First-principles data

compound, space group, method, remark, result
monoclinic NiRu2Cu2Al5, Cm, r²SCAN, -, conventional cell volume (20 atoms) 280.7 Å³; volume per atom 14.03 Å³
BaTiSi2O7, P4/mbm, r²SCAN, -, conventional cell volume 603.7 Å³; number of formula units Z 4
cubic CaPd2Cd, Fm-3m, PET-OMat-S (machine-learned potential), -, volume of the conventional unit cell (16 atoms) 312.2 Å³
hexagonal Mn5Ge3, P63/mcm, r²SCAN+rVV10, -, volume of the unit cell (16 atoms) 220.6 Å³; volume per atom 13.79 Å³
cubic IrPt, Pm-3m, LDA, -, unit cell volume 29.42 Å³; number of atoms in the cell 2
rhombohedral TiW4, R-3m, r²SCAN+SOC, -, unit cell volume (hexagonal axes) 237.4 Å³; number of atoms in the cell 15; volume per atom 15.82 Å³
orthorhombic Ir2RhCo2, Cmcm, HSE06, doubtful: the cell isn't fully relaxed, cell volume V 269.5 Å³; number of formula units Z 4
fcc Nb, -, PBEsol, -, unit cell volume (4 atoms) 72.18 Å³
CaPt3O6, Cmmm, r²SCAN, -, unit cell volume 237.6 Å³; number of atoms in the cell 20
monoclinic LiCuSiS3, Cc, r²SCAN+rVV10, -, unit cell volume 435.6 Å³; number of atoms in the cell 24
orthorhombic HfGeTi2S8, Pmm2, r²SCAN+rVV10, -, volume of the unit cell 255.8 Å³; number of atoms in the cell 12; volume per atom 21.32 Å³
rhombohedral AuVS2, R-3m, r²SCAN, -, cell volume V (hexagonal axes) 204.8 Å³; number of formula units Z 3; volume per atom 17.07 Å³
orthorhombic Fe2Ir, Cmcm, r²SCAN, -, volume of the unit cell 156.5 Å³; number of formula units Z 4
Ti2TaGeB4, P3m1, r²SCAN, -, conventional cell volume 84.88 Å³; number of formula units Z 1
monoclinic Cs3KRb2Au3F3, Cm, PBEsol, -, cell volume V 740.3 Å³; number of formula units Z 2; volume per atom 30.84 Å³
ZrSc5Ru2Pt4, I4/mmm, PBEsol, -, volume of the conventional unit cell 407.2 Å³; number of atoms in the cell 24; volume per atom 16.96 Å³
tetragonal TaNi2, I4/mmm, r²SCAN, -, unit cell volume (Z = 2) 77.40 Å³
YZr8Al2Pb4N4, Pm, PBEsol, -, cell volume V 365.9 Å³; number of atoms in the cell 19
(NH4)2ThW6(HS3)2(S2)4S2Cl12, P-1, HSE06+D3, -, unit cell volume 907.1 Å³; number of formula units Z 1
cubic WTa, Fd-3m, r²SCAN, -, unit-cell volume 268.1 Å³; number of atoms in the cell 16
tetragonal Ba2Sr2Zn, I4/mmm, PET-OMAD-S (machine-learned potential), -, volume of the conventional unit cell (10 atoms) 450.0 Å³
Fe3O3(AsO4), R3m, r²SCAN+U, -, "unit cell volume (hexagonal axes, Z = 3) 400.3 Å³"
PbAl2TiO6, R32, PBE, -, "unit cell volume (hexagonal axes, Z = 3) 319.4 Å³"
trigonal FeCo2Pd, P3m1, EAM (force field), -, unit cell volume 49.35 Å³; number of formula units Z 1
CdTe, P6422, Stillinger-Weber (force field), -, volume of the unit cell 192.4 Å³; number of atoms in the cell 6
tetragonal In3GaTe4, I-42m, LDA, -, unit-cell volume 454.0 Å³; number of formula units Z 2
trigonal KAgPdF6, P312, r²SCAN+rVV10, -, unit cell volume 149.6 Å³; number of formula units Z 1; volume per atom 16.62 Å³
rhombohedral RbCu4P3, R-3m, PBEsol, -, "volume of the conventional unit cell (hexagonal axes, Z = 3) 417.7 Å³"
triclinic YTiO3, P-1, r²SCAN+U, -, unit-cell volume 126.3 Å³; number of formula units Z 2
monoclinic Zn4HgS2Te3, Cm, Stillinger-Weber (force field), -, unit cell volume 516.9 Å³; number of formula units Z 2
monoclinic HfTaTi2N2, Pm, HSE06, -, unit cell volume (Z = 1) 78.83 Å³; volume per atom 13.14 Å³
orthorhombic SrTi2O5, Cmcm, HSE06, -, unit cell volume 511.4 Å³; number of formula units Z 4; volume per atom 15.98 Å³